YNbSn (P4/nmm, No. 129) | r²SCAN | unit cell volume 144.1 Å³ | number of atoms in the cell 6 | volume per atom 24.02 Å³
β-In₂Se₃ (R-3m, No. 166) | r2SCAN+rVV10 | volume of the unit cell (hexagonal axes) 382.3 Å³ | number of formula units Z 3
PdVTe₄ (Cm, No. 8) | r2SCAN+rVV10 | volume of the conventional unit cell 307.9 Å³ | number of atoms in the cell 12
MgCdTe₂ (R3m, No. 160) | PET-OMat-S (machine-learned potential) | cell volume V (hexagonal axes) 425.2 Å³ | number of formula units Z 3 | volume per atom 35.43 Å³
Ga₂Al₃As₄Sb (Imm2, No. 44) | GFN1-xTB (tight binding) | unit cell volume 468.5 Å³ | number of formula units Z 2
Ag₂Ni₃Mn₃FePd(PO₄)₆ (C2, No. 5) | r2SCAN+U | volume of the conventional unit cell 912.0 Å³ | number of atoms in the cell 80
Fr₂Na₃Br₂Cl₃ (Cm, No. 8) | r²SCAN | unit cell volume (20 atoms) 663.3 Å³
ZnGe2HfO5 (P3m1) | rVV10 | cell volume V (9 atoms) 137.0 Å³ | volume per atom 15.22 Å³
CuAgZnGeS₄ (I-4, No. 82) | r²SCAN | cell volume (16 atoms) 319.2 Å³ | volume per atom 19.95 Å³
fluorite-type SrCl₂ (Fm-3m, No. 225) | AM05 | volume of the conventional unit cell (12 atoms) 338.6 Å³
Sc₄Pd₃Sn (Im-3m, No. 229) | r²SCAN | conventional cell volume 305.3 Å³ | number of formula units Z 2 | volume per atom 19.08 Å³
Mg₂HgIn₂Sn (Pm, No. 6) | LDA | volume of the unit cell (Z = 2) 265.9 Å³